{"compound": "rhombohedral NaAgBeAl2O5", "space_group": "R3m, No. 160", "system": "temperature: 300", "method": "Boltzmann equation in PET-MAD, on a structure that the potential relaxed and DFT didn't", "average κ_L at room temperature (MLIP, BTE) [W/(m·K)]": 30.25, "maximum directional lattice thermal conductivity κ_lat at room temperature (BTE with MLIP force constants) [W/(m·K)]": 40.99, "phonon thermal conductivity κ_ph in the direction where it is lowest, from the Boltzmann equation with an ML potential at room temperature [W/(m·K)]": 8.76, "anisotropy factor κ_lat(max)/κ_lat(min) at room temperature from the BTE with MLIP force constants": 4.68, "MLIP-BTE average κ_lat at room temperature with no isotope scattering [W/(m·K)]": 31.12, "average phonon linewidth-to-frequency ratio at room temperature from the Boltzmann transport equation with a machine-learned interatomic potential [%]": 0.79}